Calculated properties

[r2SCAN] Ba3Er2O5Te (P4/mmm) (remark: 4f moments left out): total magnetic moment = 0.00 μB per formula unit
[r²SCAN+rVV10] bismuth oxyfluoride (Pnma): net moment per formula unit = 0.00 μB
[r²SCAN+rVV10] Rb2TeI2Cl4 (P-1): net moment per formula unit = 0.00 μB
[r2SCAN] LiMnO4·3H2O (P63mc): net moment = 0.00 μB/formula unit